Computed values

With DFT-HSE06, we obtain for YMoSi (No. 129) a unit cell volume (Z = 2) of 115.5 Å³ and a volume per atom of 19.25 Å³. With DFT-PBEsol, we obtain for HfGeSi2O8 (No. 5) (remark: doubtful) a unit-cell volume of 403.3 Å³ and a number of formula units Z of 2. With vdW-DF-cx, we obtain for SrMgAl4 (No. 191) a unit-cell volume of 133.8 Å³ and a number of formula units Z of 1. Calculations on TiPtIn (No. 194) with DFT (LDA) yield a unit cell volume of 99.46 Å³ and a number of atoms in the cell of 6. With DFT-HSE06, we obtain for CsTlZn2P2 (No. 164) a unit cell volume of 158.3 Å³ and a number of formula units Z of 1. With r2SCAN0, we obtain for Na2Ca3(BN2)2(CN2) (No. 134) a volume of the conventional unit cell (28 atoms) of 380.8 Å³. With DFT-r2SCAN, we obtain for CaBAsO5 (No. 144) a conventional cell volume of 275.3 Å³ and a number of formula units Z of 3. Calculations on MnGe4 (No. 229) with DFT-HSE06 yield a conventional cell volume (Z = 2) of 193.2 Å³ and a volume per atom of 19.32 Å³. Calculations on Be3MgO4 (No. 121) with DFT-PBE yield a unit cell volume (16 atoms) of 130.1 Å³. Calculations on MgPb5 (No. 189) with SevenNet-0 (machine-learned potential) yield a unit cell volume (6 atoms) of 182.6 Å³ and a volume per atom of 30.43 Å³. With HSEsol, we obtain for beryllium aluminate (No. 227) a cell volume (Z = 8) of 446.3 Å³ and a volume per atom of 7.970 Å³. Calculations on PtNb2S6 (No. 1) with rev-vdW-DF2 yield a volume of the conventional unit cell of 347.0 Å³ and a number of formula units Z of 2.